Simulation summary

tetragonal BaRhSn₃ in I4mm, No. 107 by r2SCAN → conventional cell volume 266.0 Å³, number of atoms in the cell 10, volume per atom 26.60 Å³
olivine-type Mg₂SiSe₄ by r²SCAN+rVV10 → volume of the conventional unit cell (Z = 4) 647.1 Å³
triclinic CuAgSb₂O₄ in P1, No. 1 by r2SCAN → unit cell volume (Z = 1) 132.8 Å³
monoclinic magnesium metavanadate in C2/m, No. 12 by HSE06 → conventional cell volume (18 atoms) 238.6 Å³, volume per atom 13.26 Å³
orthorhombic CoCuAg₈ in Cmmm, No. 65 by EAM (force field) (remark: not the ground state) → unit cell volume (Z = 2) 322.1 Å³
tetragonal Ti₂Al₅Si in I4̄m2, No. 119 by r2SCAN → unit cell volume (Z = 2) 241.8 Å³
monoclinic Hf₃Zn₂CdGa₆ in C2/m, No. 12 by PET-OMat-S (machine-learned potential) → cell volume V (24 atoms) 416.1 Å³
orthorhombic Ag₂HfS₃ in Cmce, No. 64 by r2SCAN → cell volume 975.8 Å³, number of atoms in the cell 48
Cu in Fm-3m by PBEsol → volume of the unit cell 45.12 Å³, number of atoms in the cell 4, volume per atom 11.28 Å³
monoclinic Au₄MnCu in P2/m, No. 10 by r2SCAN → cell volume 97.34 Å³, number of atoms in the cell 6
hexagonal LiPt in P6₃/mmc, No. 194 by r2SCAN → volume of the unit cell (4 atoms) 54.32 Å³, volume per atom 13.58 Å³
monoclinic GaTe in C2/m by r2SCAN → cell volume V 770.4 Å³, number of formula units Z 12
rhombohedral NiRu in R3̄m, No. 166 by MACE-MPA-0 (machine-learned potential) → volume of the conventional unit cell (hexagonal axes) 75.55 Å³, number of formula units Z 3
rhombohedral Mo₂CrN₃ in R3̄c, No. 167 by PBEsol → unit cell volume (hexagonal axes, 36 atoms) 332.2 Å³
trigonal Mg₃Cu₂ in P3̄m1, No. 164 by mBEEF → unit cell volume 89.18 Å³, number of formula units Z 1, volume per atom 17.84 Å³
orthorhombic RbNaMo₃O₁₀ in Pnma, No. 62 by r2SCAN → cell volume (60 atoms) 895.8 Å³, volume per atom 14.93 Å³